With perturbation theory (r2SCAN), we obtain for Au1 Ga1 Te4 Zn2 in I-42m (temperature: 600, bands: hse06, carriers: holes, doping: 19) an ε∞ (AMSET input) of 10.4.

With perturbation theory (r2SCAN), we obtain for Ba3 O1 P3 Ta1 in Pnma an ε∞ (AMSET input) of 6.3.

With perturbation theory (r2SCAN), we obtain for Ge1 I2 Sc2 in R-3m (temperature: 900, bands: hse06, carriers: holes, doping: 19) an ε∞ (AMSET input) of 11.9.

With perturbation theory (r2SCAN), we obtain for H2 Na1 P1 in C2/c an ε∞ (AMSET input) of 3.8.

Calculations on hexagonal antiperovskite Ba3SbN in P63/mmc with perturbation theory (r2SCAN) yield an ε∞ (AMSET input) of 9.0.

With perturbation theory (r2SCAN), we obtain for C3 Sc4 in I-43d an ε∞ (AMSET input) of 16.2.

Calculations on SrBi2Te4 in R-3m with perturbation theory (r2SCAN) yield an ε∞ (AMSET input) of 13.7.

Calculations on Mg1 Na2 Si1 in P6₃/mmc (temperature: 600, bands: hse06, carriers: holes, doping: 19) with perturbation theory (r2SCAN) yield an ε∞ (AMSET input) of 13.6.